DFT results

| crystal | symmetry | functional | rms Fermi velocity [×10⁶ m/s] | logarithmic average phonon frequency ω_log [meV] | α²F(ω)/ω-weighted RMS phonon energy [meV] | λ⟨ω²⟩ [meV²] | median phonon energy weighted by α²F(ω)/ω [meV] | ħω_max [meV] |
|---|---|---|---|---|---|---|---|---|
| hexagonal GaMg2 | P-62c | DFT (r2SCAN) | 0.67 | 11 | 17 | 140 | 12 | 35 |
| tetragonal PtSrGe3 | I4mm | PBEsol + spin-orbit coupling | 0.74 | 14 | 17 | 110 | 14 | 30 |
| hexagonal Au5Ba | P6/mmm | PBEsol + spin-orbit coupling | 0.60 | 7.4 | 8.9 | 37 | 6.8 | 22 |
| tetragonal Ir3MoTi4 | I4/mmm | PBEsol + spin-orbit coupling | 0.35 | 15 | 20 | 180 | 13 | 43 |